First-principles data

Within r²SCAN+rVV10, Rb3S8Tb3Zr (R-3m) is found to have a conventional cell volume (hexagonal axes) of 1263 Å³ and a number of atoms in the cell of 45. orthorhombic gadolinium aluminate was studied in RPBE, where its cell volume (Z = 4) equals 218.6 Å³. vanadium monoxide (P-6m2) was studied in r²SCAN+U+rVV10, where its unit cell volume equals 159.4 Å³ and its number of atoms in the cell equals 16. Within DFT (PBEsol), As2AuBa2Pt (Amm2) is found to have a volume of the conventional unit cell (Z = 2) of 311.3 Å³. Within DFT (r2SCAN), Ag3MgSc4 (Pmmm) is found to have a unit cell volume of 164.6 Å³ and a number of formula units Z of 1. Within PET-OMAD-S (machine-learned potential), Ir11Ni (P-6m2) is found to have a volume of the conventional unit cell of 165.5 Å³, a number of atoms in the cell of 12 and a volume per atom of 13.79 Å³. Mn4Al5Si3 (P4mm) was studied in r²SCAN+rVV10, where its unit cell volume (Z = 1) equals 148.2 Å³ and its volume per atom equals 12.35 Å³. Within DFT (r2SCAN), I7Nb6O12 (C2/m) is found to have a volume of the unit cell (100 atoms) of 2636 Å³.